{"formula": "Zr2CO2", "sg": "P-3m1, #164", "xc": "r2SCAN+rVV10", "calculated band gap [eV]": 1.05}
{"formula": "Cs3MoF6", "sg": "I4/mmm, #139", "xc": "HSE06", "calculated band gap [eV]": 3.01}
{"formula": "LaAuSn", "sg": "P63mc, #186", "case": "(11-20) facet, 4.8 Å slab", "xc": "PBEsol", "remark": "doubtful: the gap is so narrow that the bands may be crossed or inverted", "calculated band gap [eV]": 0.07}
{"formula": "PdAgO2", "sg": "Pmmm", "case": "+1% biaxial strain in the (001) plane", "xc": "HSE06", "calculated band gap [eV]": 0.00}
{"formula": "TiBi2", "sg": "Fddd, #70", "case": "(010) facet, 5.1 Å slab", "xc": "r2SCAN", "calculated band gap [eV]": 0.00}
{"formula": "ZnInAl", "sg": "Pm, #6", "xc": "r2SCAN", "calculated band gap [eV]": 0.00}
{"formula": "CH4NaO7P2Sm", "sg": "P21/c, #14", "xc": "r2SCAN+rVV10", "remark": "4f levels left out", "calculated band gap [eV]": 6.05}
{"formula": "As", "sg": "R-3m", "xc": "SG4", "calculated band gap [eV]": 1.34, "experiment": "As (amorphous): band gap = 1.18 eV (300 K)"}
{"formula": "TaMoSe2Te2", "sg": "P3m1, #156", "case": "(0001)-plane biaxial strain: +1.6%", "xc": "HSE06", "calculated band gap [eV]": 0.00}
{"formula": "Cd15Be4GaS20", "sg": "P1, #1", "xc": "r2SCANh", "calculated band gap [eV]": 0.86}
{"formula": "Sc4IrTe", "sg": "Pnma", "xc": "r2SCAN", "calculated band gap [eV]": 0.00}
{"formula": "HfTaN2", "sg": "P63/mmc", "xc": "PBEsol", "calculated band gap [eV]": 0.00}
{"formula": "Zn4SeS3F4", "sg": "P1", "xc": "r2SCAN", "calculated band gap [eV]": 2.23}
{"formula": "ScZrZn2", "sg": "Cmcm", "case": "(010) surface, 4.7 Å film", "xc": "BEEF-vdW", "calculated band gap [eV]": 0.00}
{"formula": "SrMo2O5", "sg": "Pmmm, #47", "xc": "r2SCAN", "calculated band gap [eV]": 0.00}
{"formula": "CaRhIn4", "sg": "Pmma", "xc": "r2SCAN", "calculated band gap [eV]": 0.00}
{"formula": "CsK2Ag3Bi2", "sg": "R-3m, #166", "xc": "r2SCAN+rVV10", "calculated band gap [eV]": 1.18}
{"formula": "SrTl2", "sg": "P63/mmc, #194", "xc": "r2SCAN", "calculated band gap [eV]": 0.00}
{"formula": "Cs3SrNi2F9", "sg": "P-3m1, #164", "xc": "HSE06", "calculated band gap [eV]": 6.40}
{"formula": "Ti3Ru", "sg": "Immm, #71", "case": "(001)-plane biaxial strain: +1%", "xc": "r2SCAN+SOC", "calculated band gap [eV]": 0.00}
{"formula": "Y2MgS3", "sg": "P-3m1, #164", "xc": "HSE06", "calculated band gap [eV]": 0.00}
{"formula": "MgNiGe2O6", "sg": "C2/c, #15", "xc": "HSE06", "calculated band gap [eV]": 4.29}
{"formula": "Rb6HgSe4", "sg": "P63mc, #186", "xc": "HSE06", "calculated band gap [eV]": 2.19}
{"formula": "BiScSe2", "sg": "R-3m", "xc": "HSE06", "calculated band gap [eV]": 0.00}